1. trigonal Ag3Ga (space group #164): PBEsol room-temperature resistivity 6 μΩ cm
2. MnFeOF3 (space group P-1): r2SCAN+U computed smallest direct band-gap energy E_g,dir 1.89 eV
3. In3GaSe4 (space group Pm), sheet, 1 layer: PBE+D3(BJ) energy of cleavage 0.3 J/m²
4. Ba2CdWO6 (space group R-3): HSE06 with spin-orbit coupling difference between the direct and fundamental band gaps (HSE06+SOC) 0.17 eV, SOC-induced band gap narrowing (HSE06) 0.11 eV
5. TlMn3AlO8 (space group R-3m): r2SCAN+rVV10 mass per unit volume 4.72 g/cc, ΔE vs. competing phases 46 meV/atom, atomisation energy per atom 5.16 eV atom⁻¹
6. monoclinic LiAl3O(BO4)(BO3) (space group #11), neutral missing boron atom (v_B), in the boron-rich limit: r2SCAN ΔE_f 10.0 eV
7. monoclinic KCuVF7 (space group #15), element: Cu: PBEsol+U+V (U and V by linear response) largest atomic magnetic moment from PBEsol+U+V 0.81 Bohr magnetons
8. orthorhombic Nb2TiC3 (space group #71): LDA computed energy gap 0.0 eV
9. BaGa2Po4 (space group I422): r2SCAN+rVV10 mass per unit volume 7.12 g/cc, ΔE vs. competing phases 6 meV/atom, atomisation energy per atom 3.28 eV atom⁻¹
10. ThAsTe (space group P4/nmm), no spin: r2SCAN+rVV10 mass per unit volume 8.81 g/cc, atomisation energy per atom 5.34 eV atom⁻¹, electronic DOS g(E_F) 0.21 per eV per atom
11. rhombohedral BeHgS2 (space group #160), uniaxial strain ε = +2.4% along [0001]: PBEsol longitudinal wave speed c_L in a polycrystal 4.278 km s⁻¹, transverse sound velocity v_t of the polycrystalline aggregate 2.274 km s⁻¹, θ_D from elastic constants 281.9 K
12. Al2O3: α-Al2O3 with 1 C, 2 O and 2 H added, and 1 Al removed, in charge state −1, structure 4f4a2e: PBEsol energy relative to the initial configuration -2.74 eV
13. cubic Cs2AgCrI6 (space group #225), u: 4.2, double counting: following, kelvin: 600: PBEsol+DMFT at 600 K with U = 4.2 eV magnetic-ion character at the poorer band edge in DMFT, set to 0 if gapless or if a wide band determines the gap 16 %
14. monoclinic In2GaAlN4 (space group #8): HSE06 computed minimum direct band gap 1.835 eV
15. TlSe-type TlInS2 (space group I4/mcm): r2SCAN shear modulus μ 13 GPa, modulus of elasticity in tension 34 GPa
16. monoclinic BeSiN2 (beryllium silicon nitride) (space group #8): r2SCAN mass per unit volume 3.23 g/cc, ΔE vs. competing phases 41 meV/atom, atomisation energy per atom 5.87 eV atom⁻¹ [expt.: BeSiN2 (wurtzite, P63mc): density = 3.12 g/cm³ (pycnometric)]
17. tetragonal CaRu2Si2 (space group #139): r2SCAN mass per unit volume 5.88 g/cc, ΔE vs. competing phases -91 meV/atom, electronic DOS g(E_F) 0.28 per eV per atom
18. monoclinic Mg2TaN3 (space group #12): r2SCAN static ε_r 58
19. orthorhombic AuSbO4 (space group #65): HSE06 computed energy gap 2.6 eV
20. TmIr4B4 (space group P42/nmc): PBE mass per unit volume 15.10 g/cc, ΔE vs. competing phases 39 meV/atom, electronic DOS g(E_F) 0.40 per eV per atom
21. NiAs-type IrSn (space group #194): PBE mass per unit volume 12.96 g/cc, ΔE vs. competing phases 0 meV/atom, atomisation energy per atom 5.46 eV atom⁻¹, electronic DOS g(E_F) 0.42 per eV per atom
22. AgAl3S5 (space group P1): G0W0 with the Bethe-Salpeter equation (from r2SCAN) lowest direct exciton energy (G0W0+BSE) 4.10 eV, computed binding energy of the exciton associated with the optical gap 0.35 eV
23. Sc2S2BrCl (space group Pmm2): rev-vdW-DF2 net magnetization 0.0 μB/atom
24. rhombohedral InAlPAs (space group #160), -1.5% biaxial strain parallel to (0001), zero out-of-plane strain: PBEsol harmonic mean of the directional hole effective masses 0.166 m_0, strain energy 5.825 meV/atom, mean in-plane normal stress in the tension-positive convention -2.645 GPa